First-principles data

Within r2SCAN meta-GGA, trigonal Zn8Te7S in P3m1 is found to have a unit cell volume of 437.4 Å³ and a number of formula units Z of 1.
Within SevenNet-l3i5 (machine-learned potential), orthorhombic NiPtAgCuGa4 in Pmm2 is found to have a unit cell volume of 124.3 Å³ and a number of atoms in the cell of 8.
orthorhombic PbHfSi2O8 in Pmma was studied in r²SCAN+rVV10, where its volume of the conventional unit cell equals 266.2 Å³ and its number of atoms in the cell equals 24.
monoclinic NiPd3Ge2Si2 in Pm was studied in DFT (PBEsol), where its cell volume V (8 atoms) equals 116.5 Å³.